First-principles data

crystal, symmetry, case, method, result
NiMnxRh1−xF6 (x = 0.25), #148, disordered solid solution, r²SCAN+U, mean absolute spin magnetic moment within Ni atomic spheres 1.75 Bohr magnetons; mean absolute spin magnetic moment within Rh atomic spheres 0.59 Bohr magnetons; mean absolute spin magnetic moment within Mn atomic spheres 2.57 Bohr magnetons; mean absolute spin magnetic moment within F atomic spheres 0.06 Bohr magnetons
(ScxGd1−x)2O3 (x = 0.125), #206, disordered solid solution, r2SCAN, mean absolute spin magnetic moment within Gd atomic spheres 6.84 Bohr magnetons
Fe0.75Al0.25BO3, R-3c, random alloy, r²SCAN+U, mean absolute spin magnetic moment within Fe atomic spheres 4.04 Bohr magnetons
Pt0.95Mo0.05Se2, P-3m1, random alloy, r²SCAN+rVV10, mean absolute spin magnetic moment within Mo atomic spheres 1.94 Bohr magnetons